Computed values

Formula	Space group	Method	Valence-band-edge spin splitting calculated with r²SCAN [meV]	VBM k-linear spin-splitting strength (r2SCAN+SOC) [eV Å]	Proportion of Rashba-type spin texture at the VB edge calculated with r²SCAN [%]	CBM spin splitting (r2SCAN) [meV]	Linear spin-splitting coefficient at the conduction band minimum (r2SCAN) [eV Å]
CaHfN₂	R-3m	r²SCAN with spin-orbit coupling	0.000	0.00	0.00	0.000	0.00